Gd2Co6Ni11 (space group R-3m) by PBE → cell volume V (hexagonal axes, 57 atoms) 726.8 Å³
ordered CuAlTe$_{0.5}$Se$_{1.5}$ (space group C2, monoclinic) by r²SCAN+rVV10 → cell volume V 363.2 Å³, number of atoms in the cell 16, volume per atom 22.70 Å³
Ga$_{2}$AlAs$_{3}$ (space group Cm, monoclinic) by MACE-MPA-0 (machine-learned potential) → unit cell volume (24 atoms) 565.4 Å³
La$_{2}$GeI$_{2}$ (space group R$\bar{3}$m, rhombohedral) by PBEsol+D3(BJ) → conventional cell volume (hexagonal axes, 15 atoms) 513.4 Å³